Calculated properties

Calculations on rock-salt CsF with r2SCAN yield an elastic stiffness constant C11 of 51.1 GPa, an elastic stiffness constant C12 of 13.4 GPa and an elastic stiffness constant C44 of 7.2 GPa. When CsF (Fm-3m) is measured, the C11 is 50.8 GPa (300 K), the C12 is 13.8 GPa (NaCl structure) and the C44 is 7.75 GPa (300 K).

Calculations on RbAuSe in Cmcm, #63 with r2SCAN+rVV10 yield an elastic stiffness constant C44 of 14.6 GPa, an elastic stiffness constant C55 of 4.0 GPa and an elastic stiffness constant C66 of 2.2 GPa.

With r2SCAN+U, we obtain for Ni2FeSnO6 in R3 an elastic stiffness constant C15 of 0.1 GPa.

Calculations on Sc3CoAl3Si2 in P-62m, #189 with r2SCAN yield an elastic stiffness constant C11 of 221 GPa, an elastic stiffness constant C12 of 53.3 GPa, an elastic stiffness constant C13 of 67.7 GPa, an elastic stiffness constant C33 of 214 GPa and an elastic stiffness constant C44 of 114 GPa.

Calculations on C7H12N2O3 in P-1, #2 with r2SCAN+rVV10 yield an elastic stiffness constant C44 of 6.1 GPa, an elastic stiffness constant C55 of 3.3 GPa, an elastic stiffness constant C66 of 2.2 GPa, an elastic stiffness constant C14 of 1.4 GPa, an elastic stiffness constant C15 of -1.7 GPa and an elastic stiffness constant C16 of -0.2 GPa.

With r2SCAN+rVV10, we obtain for C12H10ClFN2O2 in P-1, #2 an elastic stiffness constant C11 of 21.3 GPa, an elastic stiffness constant C12 of 6.6 GPa, an elastic stiffness constant C13 of 5.2 GPa, an elastic stiffness constant C22 of 16.8 GPa, an elastic stiffness constant C23 of 15.0 GPa and an elastic stiffness constant C33 of 29.4 GPa.

With r2SCAN, we obtain for SrSn5 in Immm, #71 an elastic stiffness constant C11 of 82.0 GPa, an elastic stiffness constant C12 of 20.6 GPa, an elastic stiffness constant C13 of 45.3 GPa, an elastic stiffness constant C22 of 73.3 GPa, an elastic stiffness constant C23 of 20.3 GPa and an elastic stiffness constant C33 of 62.7 GPa.

Calculations on ZnGaAlTe4 in I-4, #82 with r2SCAN+rVV10 yield an elastic stiffness constant C16 of 0.4 GPa.